First-principles data

ScGa2AlO6 in R3, No. 146 by GGA-PBEsol → volume of the unit cell (hexagonal axes, Z = 3) 297.4 Å³, volume per atom 9.914 Å³
Hg2STe in P3m1, No. 156 by r²SCAN → volume of the unit cell 123.1 Å³, number of atoms in the cell 4
MgHgTe2 in I-42d, No. 122 by r2SCAN+rVV10 → volume of the unit cell 544.3 Å³, number of formula units Z 4
bcc Cr by DFT-LDA → volume of the unit cell 21.58 Å³, number of atoms in the cell 2, volume per atom 10.79 Å³
MgSO4 in Cmcm by r2SCAN+rVV10 → volume of the unit cell 260.2 Å³, number of formula units Z 4
ScGaN2 in R-3m, No. 166 by GGA-PBE → volume of the unit cell (hexagonal axes) 127.8 Å³, number of formula units Z 3
8H-ZnS by PET-MAD-S 1.6 (machine-learned potential) → volume of the unit cell (16 atoms) 313.4 Å³
LiPd in Fd-3m, No. 227 by GGA-PBE → volume of the unit cell (Z = 8) 235.5 Å³
BiSI in P21/m by HSE06+D3 → volume of the unit cell 213.1 Å³, number of formula units Z 2
ZnGa6Al in C2/m, No. 12 by r²SCAN → volume of the unit cell 286.2 Å³, number of atoms in the cell 16
Cu2SnSiP4 in I-4, No. 82 by HSE → volume of the unit cell 311.3 Å³, number of formula units Z 2, volume per atom 19.46 Å³
Ba3Ho2P4S16 in Pbcn by r2SCAN+D3 → volume of the unit cell (Z = 4) 2453 Å³